Calculated properties

With LDA, we obtain for dilithium oxide (space group P4₂/mnm, No. 136) a conventional cell volume of 55.59 Å³ and a number of formula units Z of 2.

With PET-MAD-S 1.6 (machine-learned potential), we obtain for BaCa2Ti3F18 (space group Immm) a unit cell volume of 915.4 Å³, a number of formula units Z of 2 and a volume per atom of 19.07 Å³.